DFT results

GaScIn2N4 in Cm by DFT (PBEsol) -> ΔE_f -0.44 eV per atom
TaVAu₆ in Cmmm by r2SCAN meta-GGA -> total magnetic moment per atom 0.28 μ_B/atom
SrNb₈O₁₄ in Pbam by r2SCAN + spin-orbit coupling -> spin-orbit-induced spin splitting in the valence band 0.00 meV, valence-band spin-splitting coefficient α 0.00 eV Å, spin splitting of the conduction band 0.00 meV, conduction-band spin-splitting coefficient α 0.00 eV Å
Ag₃Ni₂O₆ in P6₃/mcm, (112̄1) face by r2SCAN meta-GGA -> electron work function 5.82 eV